Computed values

[DFT (PBE)] RbNbN2 (space group P41212): unit cell volume = 325.6 Å³, number of atoms in the cell = 16